DFT results

Within r²SCAN with spin–orbit coupling, tetragonal ordered Na₀.₂Li₀.₈I (No. 139) is found to have a valence spin splitting of 0.00 meV, a valence spin splitting coefficient α of 0.00 eV Å, a conduction spin splitting of 0.00 meV and a conduction spin splitting coefficient α of 0.00 eV Å.
Within DFT (r2SCAN), monoclinic ZnPd₆Sr₂Si (No. 12) is found to have a mean Bader charge (Sr) of 1.43 e, a mean Bader charge (Pd) of -0.65 e, a mean Bader charge (Zn) of 0.18 e and a mean Bader charge (Si) of 0.88 e.
Within r²SCAN with HSE06 band edges, a Nb atom occupying a Zr lattice site in triclinic ordered Hf₀.₂₅Zr₀.₇₅O₂ (No. 1) (site 1a at 0.53 1.0 0.5) is found to have a transition level above valence band (0/-1) of 4.23 eV.
orthorhombic Ba₄B₁₁O₂₀F (No. 36) was studied in DFT (PBE), where its energy of formation equals -2.70 eV per atom.
orthorhombic Ca₃SiO (No. 74) was studied in r²SCAN with HSE06 band edges, where its p type limit above valence band equals -0.77 eV and its n type limit below conduction band equals -0.41 eV.
Within r²SCAN+rVV10, silver aluminum telluride (101) on silver thiophosphate (100) is found to have a work of separation of 0.766 J/m², a shortest distance across of 2.30 Å and an interface dipole of 0.213 eV.
Within r²SCAN with spin–orbit coupling, electrons in TeSe2 (R-3m) (remark: The undoped crystal's own electrons and holes change the coefficient by 10 μV/K or more up to 10¹⁸ per cm³ at 300 K, up to 10¹⁹ at 600 K and up to 10¹⁹ at 900 K, and the second set's often at heavier doping and lower temperature too. Those values hang on the gap, and on giving electrons and holes the same relaxation time. r2SCAN usually makes a gap too narrow. HSE06 gives these bands a gap of 0.25 eV) is found to have a Seebeck coefficient at 600 K (doping 1e+18 per cm³) of -29 μV/K, a Seebeck coefficient at 600 K (doping 1e+19 per cm³) of -97 μV/K and a Seebeck coefficient at 600 K (doping 1e+20 per cm³) of -101 μV/K.
Within DFT (r2SCAN), Ba7CaAl12GeO24 (R3m) is found to have a net moment of 0.00 μB per atom.
Within DFT (r2SCAN), orthorhombic Ti₂HfAs (No. 63) is found to have an electrons per atom (filled shells, As 4p) of 3.8 and a band centre from the Fermi level (filled shells, As 4p) of -4.29 eV.
Within DFT (r2SCAN), monoclinic Al₆NiTi (No. 12) (at 5 GPa) is found to have a volume of 14.2 Å³ per atom.
Within DFT (r2SCAN), Ga2Ti7O6 (C2/m) (at 300 K) (remark: metallic, and in good metals electrons carry most of the heat; the lattice part leaves out scattering by electrons, so may be too high) is found to have an electronic thermal conductivity by Wiedemann Franz at 300 K of 6.8 W/(m K), a lattice thermal conductivity of 11 W/(m K), an isotopically pure lattice thermal conductivity of 11 W/(m K), a lattice thermal conductivity in 100 nm grains of 6.8 W/(m K), a lattice thermal diffusivity of 3.8 mm²/s, an isochoric heat capacity of 2.82 MJ/(m³ K) and a heat capacity weighted anharmonic linewidth percent of frequency of 0.78.
cubic PoO₂ (No. 225) was studied in PET-MAD-S 1.6+D3(BJ) (machine-learned potential), where its lowest optical phonon at the zone centre (negative if imaginary) equals -73.78 cm⁻¹.
tetragonal ordered W₀.₂₅Mo₀.₇₅ (No. 129) was studied in N12, where its volume equals 15.5 Å³ per atom.
Within DFT (r2SCAN), trigonal GaZn₆Ca₂ (No. 164) is found to have a mean Bader basin volume (Ca) of 14.2 Å³, a mean Bader basin volume (Zn) of 18.8 Å³ and a mean Bader basin volume (Ga) of 23.5 Å³.
Within DFT (r2SCAN), Cs2Zn2O3 (C2/m) is found to have an electron density of states mass of 0.35 m_e, an effective density of conduction states at 300 K of 5.1e+18 per cm³, a distance to the next conduction band of 1.95 eV, a hole mass of 2.3 m_e, a hole density of states mass of 4.9 m_e and an effective density of valence states at 300 K of 2.7e+20 per cm³.
Within DFT (r2SCAN), the 119Sn Mössbauer spectrum of Mg5PdAu2Sn2 (P4/mbm) is found to have an isomer shift against CaSnO3 or SnO2 (Sn) of 2.45 mm/s.
Within hybrid DFT (HSE06), fluorite-type SnO₂ (No. 225) is found to have a net moment of 0.00 μB per atom.
Within PBEsol with spin–orbit coupling, orthorhombic AlIrRhY₂ (No. 44) is found to have an electron phonon coupling lambda of 0.44, a three lowest branches share of lambda of 29 %, a superconducting temperature of 0.47 K, a superconducting temperature anisotropic of 0.62 K, a superconducting temperature by McMillan's formula of 0.54 K and a superconducting temperature by Allen and Dynes formula of 0.55 K.
Within BEEF-vdW, the (110) face of tetragonal PtRhRu₂ (No. 99) (7.6 Å film) is found to have a work function of 5.30 eV.
iridium(111)/Ca-terminated calcium titanate (010) was studied in r²SCAN+rVV10 with HSE06 band edges, where its electron barrier equals 1.62 eV.
Within DFT (r2SCAN), MgSnBr6 (R-3) (-3% biaxial strain in the (0001) plane) is found to have a static permittivity of 10.7.
A random alloy of BaₓCa₁₋ₓWO₄ (x = 0.65) (No. 15) was studied in hybrid DFT (HSE06), where its theoretical band gap with spin-orbit coupling equals 6.03 eV and its theoretical gap bowing equals 0.30 eV.
tetragonal BiCaSe₂F (No. 129) (at 300 K) was studied in r²SCAN+rVV10, where its frequency below which heat is carried in 100 nm grains (50%) equals 63 cm-1 and its frequency below which heat is carried in 100 nm grains (90%) equals 153 cm-1.
Ca5Cu2 (C2/c) was studied in DFT (r2SCAN), where its nearest neighbours (Ca–Cu) equals 2.94 Å.
Within r²SCAN+rVV10 with HSE06 band edges, a vacant Zn site in monoclinic ordered Mg₀.₅Zn₀.₅Se (No. 8) (site 2a at 0.75 0 0.25) is found to have a transition level above valence band (-1/-2) of 1.60 eV and a transition level below conduction band (-1/-2) of 1.39 eV.
Within SevenNet-0 (machine-learned potential), a neutral Sn-on-In antisite in Ni3InSnSe2 (R-3m) (28-atom cell, from the pure elements) is found to have a defect formation energy of 0.17 eV.
Within hybrid DFT (HSE06), RuBi4I2 (I4/m) is found to have an electronic permittivity of 10.8, a refractive index of 3.28, a birefringence of 0.032, a reflectance below the gap of 0.284 and an electronic polarisability of 43.8 Å³ per formula unit.
C15H15N3O2S (P-1) was studied in r²SCAN+rVV10, where its electrons per atom (filled shells, C 2p) equals 2.7, its band centre from the valence band top (filled shells, C 2p) equals -5.44 eV, its electrons per atom (filled shells, H 1s) equals 0.6, its band centre from the valence band top (filled shells, H 1s) equals -6.53 eV, its electrons per atom (filled shells, O 2p) equals 4.4 and its band centre from the valence band top (filled shells, O 2p) equals -5.18 eV.
CuAgCd4Ga2Se8 (Pm) was studied in PET-OMAD-S+D3(BJ) (machine-learned potential), where its energy of formation equals -0.41 eV per atom.
trigonal Ta₂CSeS (No. 156) was studied in r²SCAN+rVV10, where its states at Fermi level with spin-orbit coupling equals 0.19 per eV per atom.
BaBiCuTe3 (P21/m) was studied in r²SCAN+rVV10, where its mean electron mass equals 0.30 electron masses.
Within DFT (r2SCAN), rhombohedral Pd₃Sc₄Ge (No. 166) is found to have a shear modulus of 32.2 GPa, a Young's modulus of 88.1 GPa, a Poisson ratio of 0.37, a density of 6.56 g/cm³, a hydrostatic bulk modulus of 112 GPa and a universal anisotropy index of 0.58.